DFT results

formula & space group & functional & d_avg (La site to first-shell neighbours) [angstrom] \\
\hline
monoclinic La3AsS & #11 & DFT-r2SCAN & 3.028 \\